{"compound": "KV(SO4)2", "space_group": "C2/m", "method": "r²SCAN+U", "bulk modulus [GPa]": 39}
{"compound": "C13H11Cl2NO4", "space_group": "P-1", "method": "r²SCAN+rVV10", "average electron effective mass [m₀]": 28.00}
{"compound": "Rb2BiUTe4", "space_group": "P2/m", "method": "r²SCAN+rVV10 shifted to the HSE06 gap", "computed offset of the absorption onset above the band gap [eV]": 0.29, "threshold energy for direct absorption of 10 per micrometer [eV]": 1.99, "direct-transition absorption coefficient α(589 nm) [per μm]": 11, "η_max of an ideal 0.5 μm thick solar cell (direct transitions only) [%]": 25.6}
{"compound": "Au3In4Bi3", "space_group": "P3m1", "system": "(11-20) surface, 4.4 Å film", "method": "PET-MAD-S 1.6 (machine-learned potential)", "E_surf [J m⁻²]": 0.41}